{"compound": "YAgAl", "space_group": "Imm2", "method": "GGA-PBEsol", "density of states within about 0.2 eV of the Fermi level [states/eV per atom]": 0.562, "shear modulus (Hill average) [GPa]": 43.44, "Young's modulus (Hill average) [GPa]": 111.2, "Poisson's ratio (Hill average)": 0.280, "longitudinal speed of sound in a polycrystal [km/s]": 4.894, "transverse speed of sound in a polycrystal [km/s]": 2.706}
{"compound": "Ba4Ce3O10", "space_group": "I4/mmm, #139", "method": "HSE", "calculated least direct gap [eV]": 4.42, "calculated band gap with spin-orbit coupling [eV]": 4.04, "calculated least direct gap with spin-orbit coupling [eV]": 4.23}